First-principles data

Task: estimate the PBEsol result for Zn2Ge2P3Sb (C2).
Answer: unit cell volume 344.6 Å³ and number of formula units Z 2

Task: estimate the r2SCAN result for Am2O2At (C2/m).
Answer: unit cell volume 467.2 Å³, number of atoms in the cell 20 and volume per atom 23.36 Å³

Q: What does r2SCAN give for HfMoN2 (Pnma)?
A: The unit cell volume is 173.4 Å³ and the number of atoms in the cell is 16.

Q: What does r2SCAN give for matlockite-type BaBrF (P4/nmm)?
A: The unit cell volume (Z = 2) is 153.0 Å³.

Q: What does r2SCAN give for La2Cu2Pb (Cmmm)?
A: The unit cell volume is 248.9 Å³ and the number of atoms in the cell is 10.

Task: estimate the optB86b-vdW result for rutile OsO2.
Answer: unit cell volume (6 atoms) 64.96 Å³

Q: What does HSE06 give for In4Ga (P-1)?
A: The unit cell volume is 251.9 Å³ and the number of formula units Z is 2.

Task: estimate the PBE result for LiNbO3 (C2/c).
Answer: unit cell volume (40 atoms) 495.1 Å³

Task: estimate the rVV10 result for Sn3PtS4Se2Te2 (P1).
Answer: unit cell volume 306.7 Å³, number of atoms in the cell 12 and volume per atom 25.56 Å³

Task: estimate the r2SCAN+rVV10 result for In5BiSb4 (I-4).
Answer: unit cell volume 705.8 Å³ and number of atoms in the cell 20

Q: What does HSE06 give for Ag4Ge2Te5S (Cm)?
A: The unit cell volume is 717.2 Å³, the number of atoms in the cell is 24 and the volume per atom is 29.88 Å³.

Task: estimate the PBEsol result for Ti3C2Si MAX phase.
Answer: unit cell volume 140.9 Å³ and number of atoms in the cell 12